Bi3TaO7 [C2221] / r2SCAN (remark: has imaginary modes; without LO-TO splitting) / top optical phonon: 858 cm⁻¹
Ca₃PBrI₂ [Pm, no. 6] / r2SCAN (remark: without LO-TO splitting) / top optical phonon: 288 cm⁻¹
Hf₂GeSb₃ [P4̄m2, no. 115] / PBEsol (remark: without LO-TO splitting) / top optical phonon: 203 cm⁻¹
boron subarsenide (B₆As), +0.75% [0001]/[112̄0] shear strain / PBEsol (remark: without LO-TO splitting) / top optical phonon: 1023 cm⁻¹